First-principles data

tetragonal ordered Mg0.5Zn0.5S (space group I-42d) by BEEF-vdW => energy of formation -1.20 eV per atom